Simulation summary

compound & space group & system & measured & theory & remark & result \\
\hline
Mo$_{2}$MgLa$_{4}$O$_{12}$ & R$\bar{3}$ & - & - & HSE & - & formation energy -2.93 eV/atom \\
ReWNb$_{3}$ & Cmcm & - & - & r²SCAN & - & resistivity times mean free path along worst axis 14.9 ×10⁻¹⁶ Ω m² \\
Bi$_{2}$AgCl$_{8}$ & P$\bar{1}$ & - & - & r2SCAN+rVV10 & - & hole mass (at 2° from [1−10]) 4.3 m_e \\
Fm$\bar{3}$m MgO (100)/Ia$\bar{3}$ AgSbF$_{6}$ (100) heterojunction & - & - & - & r2SCAN+rVV10 with HSE06 band edges & - & valence offset (film less substrate) 2.08 eV; conduction offset (film less substrate) 5.44 eV \\
Rb2Ni2PtSe4 & Fmmm & - & - & r2SCAN+rVV10 shifted to the HSE06 gap & - & theoretical onset above band gap 0.27 eV; onset of direct absorption at 10 per μm 2.20 eV; direct absorption at 589 nm 4.9 per μm; efficiency of an ideal solar cell 0.5 μm thick by direct absorption 19.0 % \\
WRu7 & P-6m2 & dilute Cu solute & - & r²SCAN & it replaces Ru & heat of solution at saturation 0.69 eV; change of volume -1.4 Å³ per solute atom \\
Np$_{3}$S$_{6}$H & Cmc2$_{1}$ & - & - & r²SCAN & - & magnetic moment 1.00 μB/atom \\
Cr$_{2}$CuO$_{4}$ & Pnma & - & Cr2CuO4 (I41/amd): formation enthalpy -1293 kJ/mol (298 K) & r2SCAN+U & - & formation energy -1.92 eV/atom \\
CuAu-I ordered In$_{0.5}$Ga$_{0.5}$As & P$\bar{4}$m2 & - & In0.5Ga0.5As (alloy, F-43m): thermal conductivity 0.05 W/(cm K), or 5 W/(m K) (polycrystal, lattice part, minimum of the alloy series) & r²SCAN & - & lowest optical phonon at the zone centre (negative if imaginary) 70.79 cm⁻¹; mean lattice thermal conductivity at 300 K 21.34 W/(m K); lattice thermal conductivity across the c axis at 300 K 22.31 W/(m K); lattice thermal conductivity along the c axis at 300 K 19.39 W/(m K); mean lattice thermal conductivity at 300 K with a single isotope of each element 21.46 W/(m K) \\
GaZnIr & P$\bar{6}$2m & - & - & GGA-PBEsol & - & formation energy -0.29 eV/atom \\
HgZn2S2Te & P3m1 & - & - & LDA & - & elastic constant C44 20.58 GPa; Poisson's ratio (Hill average) 0.341; longitudinal speed of sound in a polycrystal 3.958 km/s; transverse speed of sound in a polycrystal 1.947 km/s; elastic Debye temperature 227.2 K \\
Co$_{4}$NbSc & F$\bar{4}$3m & - & - & r²SCAN & - & formation energy -0.11 eV/atom \\